Computed values

compound; space group; system; theory; result
KRuP; P4/nmm; -; r²SCAN+rVV10; "width of the hyperbolic frequency range 0.00 eV; average interband ε₂ between 800 and 2500 nm 9.5"
C14H12O8Zn2; No. 88; -; HSE06 hybrid DFT; calculated bandgap 6.06 eV
Bi2 O8 Pb3; No. 12; -; r2SCAN meta-GGA; ΔH_f -1.05 eV per atom
B4 O7 Zn1; No. 63; -; r²SCAN shifted to the HSE06 gap; "RI (long-wavelength limit) 1.72; clamped-ion dielectric permittivity ε(∞) 2.96; index of refraction at 589 nm 1.73; long-wavelength birefringence 0.022; birefringence Δn at 589 nm 0.023; Abbe number (ν_d) 100"
Al3 Ru1 Sc3 Si2; No. 189; -; r2SCAN meta-GGA; "mean Bader basin volume V_Bader of Sc 11.3 Å3; mean Bader basin volume V_Bader of Ru 34.2 Å3; mean Bader basin volume V_Bader of Al 9.1 Å3; mean Bader basin volume V_Bader of Si 29.0 Å3"
Cu6 In1 O8; No. 225; (331) surface; r2SCAN meta-GGA; surface energy σ 0.96 J/m2
Sc2At2Cl; C2/m; -; r²SCAN+rVV10; "crystal density 5.52 g/cm3; DFT+SOC formation energy -1.224 eV per atom"
Al2 Ca1 Ge2 Sr2; No. 71; -; r2SCAN meta-GGA; "average net Bader charge per Sr atom 1.32 e; average net Bader charge per Ca atom 1.38 e; average net Bader charge per Ge atom -2.34 e"